Compound	Symmetry	System	Theory	Result
beta-molybdenum trioxide	-	at 600 K	r²SCAN	lattice thermal conductivity 3.1 W/(m K); phonon thermal conductivity of the isotopically pure crystal 3.1 W/(m K); lattice thermal conductivity of a polycrystal with 100 nm grains 2.9 W/(m K); thermal diffusivity due to phonons 1.1 mm²/s; C_V/V 2.74 MJ/(m³ K); mode-heat-capacity-weighted average anharmonic linewidth as a percentage of frequency 5.3
CuInTe2	R3m	-	r²SCAN+rVV10	ratio of absorption cross-section to particle volume for a small sphere suspended in water at wavelengths of 400 to 700 nm 7.6 μm²/μm³; ratio of absorption cross-section to particle volume for a small sphere suspended in water at wavelengths of 700 to 1350 nm 3.2 μm²/μm³
WPt₉Al₂	P4/mmm, tetragonal	-	r²SCAN	shear modulus 98.8 GPa; Young's modulus 262 GPa; Poisson's ratio ν 0.33; ρ_calc 18.4 g/cm3; inverse volume compressibility 255 GPa; universal elastic anisotropy index 0.27
HfNbSnS₆	P312, trigonal	-	HSE06+D3(BJ)	near-Fermi-level density of states (DOS, window half-width ≈ 0.4 eV) 0.179 states/eV per atom